Computed values

* rhombohedral ordered In0.2Al0.8P0.6Sb0.4 [No. 160]: DFT-PBEsol unit cell volume (hexagonal axes, 30 atoms) 740.7 Å³
* monoclinic Tl3Cs2Cl5 [No. 12]: hybrid DFT (HSE06) unit cell volume (20 atoms) 772.0 Å³
* Pb5HgSe6 [C2/m]: hybrid DFT (HSE06) unit cell volume 683.2 Å³, number of formula units Z 2
* trigonal CrLiAsBr [No. 156]: DFT-PBE unit cell volume 78.10 Å³, number of atoms in the cell 4
* monoclinic BiAsO4 [No. 11]: DFT (r2SCAN) unit cell volume 178.3 Å³, number of formula units Z 2
* orthorhombic Zn2La [No. 74]: DFT (r2SCAN) unit cell volume (Z = 4) 265.2 Å³, volume per atom 22.10 Å³
* Ti4N3O [Cmmm]: MACE-MPA-0 (machine-learned potential) unit cell volume (16 atoms) 155.1 Å³, volume per atom 9.696 Å³
* triclinic SnAu4Pd [No. 2]: HSEsol unit cell volume (Z = 1) 103.3 Å³, volume per atom 17.21 Å³
* orthorhombic Cd2SSe [No. 70]: DFT-PBEsol (remark: doubtful: it relaxed to a cell whose proportions differ from the given one's by over 8%) unit cell volume 674.1 Å³, number of formula units Z 8
* FeSi-type OsSi [No. 198]: hybrid DFT (HSE06) unit cell volume 106.5 Å³, number of atoms in the cell 8
* NbCl5 [I4/m]: PBE+D3(BJ) unit cell volume (Z = 2) 318.8 Å³, volume per atom 26.57 Å³
* cubic Co6Y12Si [No. 204]: DFT (r2SCAN) unit cell volume 898.3 Å³, number of atoms in the cell 38
* monoclinic Zn2MgCa3N2As2 [No. 6]: PET-OMat-S (machine-learned potential) unit cell volume 188.4 Å³, number of atoms in the cell 10, volume per atom 18.84 Å³
* monoclinic RhAs2 [No. 14]: DFT (r2SCAN) unit cell volume (Z = 4) 209.6 Å³
* tetragonal GaIr2Zr [No. 123]: vdW-DF3-opt1 unit cell volume (Z = 1) 62.75 Å³
* rhombohedral Ba2SbBr [No. 166]: rSCAN unit cell volume (hexagonal axes) 512.8 Å³, number of atoms in the cell 12